First-principles data

zinc-blende ZnS [F-43m]
functional: r2SCAN
direction-averaged lattice contribution to the thermal conductivity at 300 K: 35.23 W m⁻¹ K⁻¹
isotopically pure lattice thermal conductivity κ_pure at 300 K, averaged over x, y and z: 39.78 W m⁻¹ K⁻¹
expt.: thermal conductivity = 26.4 W/(m K) (zincblende, 273 K, mineral)